Computed values

| Compound | System | Theory | Remark | Electron affinity [eV] |
|---|---|---|---|---|
| InAlSe3 | neutral Se vacancy (next to 3 Al) in a sheet, 45-atom cell | DFT-PBEsol | doubtful | 5.76 |